Simulation summary

Crystal; Functional; Volume of the unit cell [Å³]; Number of formula units Z; Volume per atom [Å³]
L12-ordered Pt3Cu; GGA-PBEsol; 56.98; 1; 14.25